Task: estimate the r²SCAN+U+rVV10 result for ordered Rb0.5Li0.5CoBr4 (space group P-1).
Answer: conventional cell volume (12 atoms) 349.4 Å³